Simulation summary

Ag2Cr2MgO8 [Amm2, orthorhombic] | r2SCAN | cell volume V: 358.8 Å³ | number of atoms in the cell: 26 | volume per atom: 13.80 Å³
NiSO4·H2O [C2/c] | BLYP | volume of the conventional unit cell: 371.2 Å³ | number of atoms in the cell: 36
LiNO3 [R-3c] | LDA | unit-cell volume (hexagonal axes): 261.3 Å³ | number of atoms in the cell: 30
Ca2Rh2Sn [P4/mbm] | r2SCAN | conventional cell volume: 215.1 Å³ | number of atoms in the cell: 10 | volume per atom: 21.51 Å³
CrIr3Ru2 [Amm2, orthorhombic] | PBEsol | unit cell volume: 160.2 Å³ | number of formula units Z: 2
Cs2RbNbSe4 [Cmc21] | HSEsol | volume of the conventional unit cell: 1224 Å³ | number of formula units Z: 4
C3Si2Ti [P3m1, trigonal] | LDA | cell volume: 65.23 Å³ | number of atoms in the cell: 6
NbSeS2 [P-1] | r2SCAN+rVV10 | conventional cell volume (Z = 4): 321.9 Å³
Pb2ZrSnO6 [Amm2] | MACE-MPA-0 (machine-learned potential) | cell volume V: 295.7 Å³ | number of atoms in the cell: 20
B16ThY7 [P6/mmm, hexagonal] | r2SCAN | volume of the conventional unit cell: 296.9 Å³ | number of atoms in the cell: 24 | volume per atom: 12.37 Å³
C8H32B6CrO2 [P21/c] | rVV10 (remark: not the ground state; doubtful: the run may have ended in a false, metastable or unconverged electronic or spin state) | conventional cell volume: 775.1 Å³ | number of formula units Z: 2
W5TaAl2 [P-4m2] | PBEsol | volume of the unit cell: 123.6 Å³ | number of formula units Z: 1 | volume per atom: 15.46 Å³
InSc2Zn [P4/mmm, tetragonal] | rMS-RPBEl | conventional cell volume: 83.35 Å³ | number of formula units Z: 1
Ba3Cl2O4Te [Amm2, orthorhombic] | r2SCAN | unit-cell volume: 462.8 Å³ | number of atoms in the cell: 20 | volume per atom: 23.14 Å³
ZrMnPt2 [I-4m2] | PET-OMat-S (machine-learned potential) | unit cell volume: 131.2 Å³ | number of atoms in the cell: 8
Ge2NiPd [Pmn2_1, orthorhombic] | PBEsol | volume of the conventional unit cell (Z = 2): 116.5 Å³ | volume per atom: 14.56 Å³
Ba2O8V2Zn [P2_1/c, monoclinic] | r2SCAN+D3 | volume of the unit cell: 779.5 Å³ | number of formula units Z: 4
TaNbO5 [Pmc21] | r2SCAN | conventional cell volume: 241.4 Å³ | number of formula units Z: 2 | volume per atom: 17.24 Å³
Co2Ta [Fd-3m, cubic] | SevenNet-0 (machine-learned potential) | cell volume: 305.1 Å³ | number of formula units Z: 8
BaBiCuTe3 [Cmcm, orthorhombic] | r2SCAN | cell volume: 776.1 Å³ | number of formula units Z: 4
Al2CuTi [P4/mmm, tetragonal] | PBEsol | volume of the conventional unit cell (Z = 1): 57.23 Å³ | volume per atom: 14.31 Å³
Ni2Sn3 [R-3c, rhombohedral] | r2SCAN | cell volume V (hexagonal axes): 585.7 Å³ | number of atoms in the cell: 30
Pb3S4Sn [C2/m, monoclinic] | r2SCAN | conventional cell volume: 418.3 Å³ | number of atoms in the cell: 16 | volume per atom: 26.14 Å³
O5SbTa [Cmcm, orthorhombic] | PET-MAD-S 1.6 (machine-learned potential) | unit cell volume: 506.8 Å³ | number of atoms in the cell: 28
Ba4Ge3HfO12 [P4/mmm, tetragonal] | r2SCAN | unit cell volume: 252.0 Å³ | number of atoms in the cell: 20
Al2Ga3P2Sb3 [R3m, rhombohedral] | HSE06 | unit cell volume (hexagonal axes): 760.3 Å³ | number of formula units Z: 3 | volume per atom: 25.34 Å³
Au7Zn [Fm-3m, cubic] | r2SCAN+rVV10 | conventional cell volume (Z = 4): 539.8 Å³ | volume per atom: 16.87 Å³
zinc-blende GeSi | PBE | unit cell volume: 175.6 Å³ | number of formula units Z: 4
LiSc3Se4 [I4/mmm, tetragonal] | r2SCAN | unit cell volume: 322.7 Å³ | number of atoms in the cell: 16
AlHg2LiTe4 [Pmn2_1, orthorhombic] | r2SCAN+rVV10 | unit cell volume (16 atoms): 514.2 Å³
Y3Cu2Ag [P4/mmm] | PET-MAD-S 1.6 (machine-learned potential) | volume of the unit cell: 130.9 Å³ | number of atoms in the cell: 6
BaGaH [R-3m, rhombohedral] | r2SCAN | unit cell volume (hexagonal axes): 441.4 Å³ | number of formula units Z: 6